Simulation summary

When Ba2PdSn (space group #160) is calculated with r²SCAN+rVV10, the interband ε2 (3 eV) is 4.8 and the interband ε2 (5 eV) is 3.5. We ran r2SCAN meta-GGA on YPd6In5 (space group #65) and found that its interband ε2 (3 eV) is 9.1 and its interband ε2 (5 eV) is 7.6. We ran r2SCAN meta-GGA on TmAgGe (space group P-62m) and found that its interband ε2 (0.5 eV) is 15, its interband ε2 (0.75 eV) is 11, its interband ε2 (1 eV) is 18, its interband ε2 (1.25 eV) is 24, its interband ε2 (1.5 eV) is 23 and its interband ε2 (2 eV) is 18. When YPd3Cu8 (space group #156) is calculated with r2SCAN meta-GGA, the interband ε2 (3 eV) is 13 and the interband ε2 (5 eV) is 6.0. We ran r2SCAN meta-GGA on Ta2Nb3Mo3 (space group #71) and found that its interband ε2 (3 eV) is 19 and its interband ε2 (5 eV) is 20. When Hf3Zr3CuSb2 (space group P-62m) is calculated with r2SCAN meta-GGA, the interband ε2 (0.5 eV) is 32, the interband ε2 (0.75 eV) is 32, the interband ε2 (1 eV) is 30, the interband ε2 (1.25 eV) is 29, the interband ε2 (1.5 eV) is 27 and the interband ε2 (2 eV) is 20. We ran r2SCAN meta-GGA on Ca2Cu2Ga (space group #15) and found that its interband ε2 (3 eV) is 4.8 and its interband ε2 (5 eV) is 5.3. When La2ScP3 (space group P-3m1) is calculated with r2SCAN meta-GGA, the interband ε2 (0.5 eV) is 3.5, the interband ε2 (0.75 eV) is 10, the interband ε2 (1 eV) is 11, the interband ε2 (1.25 eV) is 9.9, the interband ε2 (1.5 eV) is 10 and the interband ε2 (2 eV) is 9.5.